First-principles data

DFT-r2SCAN run on Tl2CaP4O12 (I-4) finished: mean Bader charge (Tl) = 0.85 e, mean Bader charge (Ca) = 1.72 e, mean Bader charge (P) = 3.85 e, mean Bader charge (O) = -1.57 e
r²SCAN+U run on Rb2NpO2Cl4 (C2/m) finished: mean Bader charge (Rb) = 0.89 e, mean Bader charge (Np) = 2.73 e, mean Bader charge (O) = -0.87 e, mean Bader charge (Cl) = -0.69 e
r²SCAN+rVV10 run on LuTeAt (Pmmn) finished: mean Bader charge (Lu) = 1.82 e, mean Bader charge (Te) = -1.22 e, mean Bader charge (At) = -0.61 e
DFT-r2SCAN run on magnesium platinum arsenide (MgPt7As2) (I4/mmm) finished: mean Bader charge (Mg) = 1.67 e, mean Bader charge (Pt) = -0.37 e, mean Bader charge (As) = 0.46 e